| Compound | Symmetry | Method | Cell volume V (hexagonal axes, 15 atoms) [Å³] |
|---|---|---|---|
| rhombohedral Y₂Ge₂Te | R3̄m | r²SCAN+rVV10 | 369.8 |